DFT results

1. Zr6IrIn2 (space group P-62m): r²SCAN unscreened Drude plasma energy 3.42 eV, smallest eigenvalue of the unscreened plasma frequency tensor 2.12 eV, energy of the lowest plasmon mode 15.31 eV, αs (opaque sample) 45 %, T_vis of a 10 nm film 25 %, bandwidth of hyperbolic dispersion 0.00 eV